First-principles data

Cd<sub>2</sub>Hg<sub>2</sub>STe<sub>3</sub> (space group R3m, rhombohedral) / r2SCAN / cell volume (hexagonal axes): 789.4 Å³ / number of formula units Z: 3
K2Ag2ThS4 (space group C2/m) / r2SCAN / conventional cell volume: 454.8 Å³ / number of atoms in the cell: 18 / volume per atom: 25.26 Å³
Cs2CdO2 (space group I4/mmm) / r2SCAN+rVV10 / unit-cell volume (Z = 2): 276.0 Å³ / volume per atom: 27.60 Å³
Ba<sub>3</sub>MgTe<sub>4</sub> (space group Pm-3m, cubic) / PET-OMAD-S (machine-learned potential) / volume of the unit cell (Z = 1): 310.9 Å³
Mo<sub>2</sub>NiB<sub>2</sub> (space group Immm, orthorhombic) / SevenNet-l3i5 (machine-learned potential) / volume of the unit cell (10 atoms): 104.2 Å³ / volume per atom: 10.42 Å³
rhombohedral AlScGa2Se6 (space group R3) / PET-MAD-S 1.6+D3(BJ) (machine-learned potential) / cell volume (hexagonal axes): 648.2 Å³ / number of atoms in the cell: 30
Ti5TaC6 (space group C2/m) / PBE / cell volume: 249.8 Å³ / number of formula units Z: 2 / volume per atom: 10.41 Å³
WAlO<sub>4</sub> (space group P-42<sub>1</sub>m, tetragonal) / PBEsol / conventional cell volume (12 atoms): 121.7 Å³
Ta<sub>2</sub>NbIr (space group P4<sub>2</sub>/mmc, tetragonal) / r2SCAN / unit cell volume: 136.0 Å³ / number of atoms in the cell: 8
P<sub>4</sub>Te<sub>3</sub> (space group R-3m, rhombohedral) / r2SCAN+D3(BJ) / cell volume (hexagonal axes, Z = 6): 934.8 Å³
AuSn (space group I4/mmm, tetragonal) / HSE06 / volume of the conventional unit cell: 92.63 Å³ / number of formula units Z: 2 / volume per atom: 23.16 Å³
ordered Sb<sub>2</sub>Se<sub>2.25</sub>S<sub>0.75</sub> (space group P-1, triclinic) / r2SCAN+rVV10 / unit cell volume: 1087 Å³ / number of atoms in the cell: 40 / volume per atom: 27.18 Å³
ordered HfNiSi<sub>0.5</sub>Ge<sub>1.5</sub> (space group Pm, monoclinic) / PBEsol / volume of the unit cell (8 atoms): 121.3 Å³
SiGe<sub>2</sub> (space group C222<sub>1</sub>, orthorhombic) / r2SCAN / conventional cell volume (Z = 8): 479.2 Å³
ThMg<sub>2</sub>Sn<sub>2</sub> (space group P4/mmm, tetragonal) / r2SCAN / volume of the conventional unit cell (Z = 1): 128.1 Å³ / volume per atom: 25.61 Å³
KMg2Cd2As3 (space group R-3m) / PBEsol+D3(BJ) / unit cell volume (hexagonal axes, 24 atoms): 571.6 Å³
GaAl<sub>7</sub>As<sub>8</sub> (space group Pmm2, orthorhombic) / SevenNet-l3i5 (machine-learned potential) / unit cell volume: 378.3 Å³ / number of formula units Z: 1
V2Pb (space group I4/mmm) / r2SCAN / cell volume V (6 atoms): 99.33 Å³
Cs<sub>2</sub>CuMnI<sub>2</sub>Cl<sub>4</sub> (space group Fmmm, orthorhombic) / PBEsol / unit cell volume: 1206 Å³ / number of atoms in the cell: 40
SrMg<sub>3</sub>O<sub>4</sub> (space group Pm-3m, cubic) / rigid-ion Morse (force field) / volume of the conventional unit cell (Z = 1): 95.82 Å³
InSbSe (space group Pnma, orthorhombic) / r2SCAN+rVV10 / volume of the conventional unit cell: 364.4 Å³ / number of atoms in the cell: 12
open-framework Si (Si24) (space group Cmcm) / spline MEAM (force field) / unit cell volume (24 atoms): 504.3 Å³ / volume per atom: 21.01 Å³
Hf<sub>2</sub>Ru<sub>5</sub>Ga<sub>2</sub> (space group P3m1, trigonal) / r2SCAN / unit cell volume (9 atoms): 135.2 Å³
Ga3AlB2N6 (space group Cm) / MACE-MPA-0 (machine-learned potential) / unit cell volume: 227.7 Å³ / number of formula units Z: 2